Computed values

DFT (r2SCAN) gives VNi3Pd2 (Cmmm) a Curie temperature of 21 K, a mean field temperature of 24 K, a Curie Weiss temperature of 24 K and a magnon bandwidth of 118 meV.

DFT (r2SCAN) predicts that Prussian blue analogue CsMnCr(CN)₆ has a Curie temperature of 111 K, a mean field temperature of 152 K, a Curie Weiss temperature of -135 K, a magnon bandwidth of 27 meV, a spin wave stiffness of 377 meV Å² and an exchange stiffness of 0.96 pJ/m. Measurements on it find a Curie temperature of 90 K.